Calculated properties

hexagonal TiV2B6 (space group #191)
functional: r2SCAN
density of states at the Fermi energy: 0.32 per eV per atom

Ti2Ta2VB6 (space group Cmmm)
functional: r2SCAN
density of states at the Fermi energy: 0.19 per eV per atom

SrLa4As5 (space group Immm)
functional: r2SCAN+rVV10
density of states at the Fermi energy: 0.62 per eV per atom

tetragonal VPt2Au (space group #123)
functional: r2SCAN
density of states at the Fermi energy: 0.72 per eV per atom

LiAcMgPt2 (space group I-4m2)
functional: r2SCAN
density of states at the Fermi energy: 0.42 per eV per atom

cubic Na6AgCl8 (space group #225)
functional: r2SCAN
density of states at the Fermi energy: 0.42 per eV per atom

orthorhombic CaY5In6 (space group #71)
functional: r2SCAN
density of states at the Fermi energy: 0.46 per eV per atom

orthorhombic Ta5Nb2Mn (space group #55)
functional: r2SCAN
density of states at the Fermi energy: 1.04 per eV per atom

orthorhombic Ta2WMn (space group #51)
functional: r2SCAN
density of states at the Fermi energy: 0.51 per eV per atom

tetragonal UNi2B2C (space group #139)
functional: r2SCAN
density of states at the Fermi energy: 0.79 per eV per atom

tetragonal LaFeCoGe2 (space group #119)
functional: r2SCAN
density of states at the Fermi energy: 0.51 per eV per atom

tetragonal PdPt5P (space group #123)
functional: r2SCAN
density of states at the Fermi energy: 0.74 per eV per atom

orthorhombic MgAgSb (space group #62)
functional: r2SCAN
density of states at the Fermi energy: 0.069 per eV per atom

Ca2Rh4GaAs3 (space group P-4m2)
functional: r2SCAN
density of states at the Fermi energy: 0.43 per eV per atom

tetragonal Y4Mg3Ru (space group #123)
functional: r2SCAN
density of states at the Fermi energy: 0.72 per eV per atom

orthorhombic Sr2Pt5Au5 (space group #47)
functional: r2SCAN
density of states at the Fermi energy: 0.38 per eV per atom